First-principles data

With r²SCAN, we obtain for CmTa2O7 [C2/m] a site moments (Cm) of 6.04 μB.
With r2SCAN+U, we obtain for Tutton salt Tl2Co(SeO4)2·6H2O a site moments (Co) of 2.64 μB.
With r²SCAN, we obtain for FeMn2Cr [P4/mmm] a site moments (Cr) of -2.79 μB, a site moments (Mn) of 3.20 μB and a site moments (Fe) of 0.74 μB.
With r²SCAN, we obtain for IrFe2Si [F-43m] a site moments (Ir) of 0.29 μB and a site moments (Si) of -0.05 μB.
Calculations on YNi11Si [C2/m] with r²SCAN yield a site moments (Y) of -0.07 μB.
With r2SCAN+U+rVV10, we obtain for AgCrCl6 [C2/m] a site moments (Ag) of -0.13 μB and a site moments (Cr) of 2.64 μB.
With r²SCAN, we obtain for IrRu5V2 [Amm2] a site moments (Ir) of -0.09 μB.
With r2SCAN+U, we obtain for Co2BiO6 [P-31m] a site moments (Co) of 0.18 μB and a site moments (O) of 0.10 μB.
Calculations on TaZr2MnO8 [C2/m] with r2SCAN+U yield a site moments (Mn) of 3.42 μB.
Calculations on HfPu2Rb3Te6 [C2/m] with r2SCAN+rVV10 yield a site moments (Pu) of 5.22 μB and a site moments (Hf) of 0.13 μB.
With r²SCAN, we obtain for NpTlO3 [P4/mbm] a site moments (Np) of 1.73 μB.
Calculations on Li4Cu3AcF12 [Im-3] with r²SCAN yield a site moments (Cu) of 0.55 μB and a site moments (F) of 0.03 μB.
With r²SCAN, we obtain for RuTlSbO6 [P312] a site moments (Ru) of 1.16 μB.
Calculations on Mn3NiMgO8 [R-3m] with r2SCAN+U yield a site moments (Ni) of -1.70 μB and a site moments (Mn) of 2.69 μB.
With r²SCAN, we obtain for In3Sc5Sr [P63/mcm] a site moments (In) of -0.04 μB.
Calculations on IrLaSbO6 [P312] with r²SCAN yield a site moments (Ir) of 0.47 μB.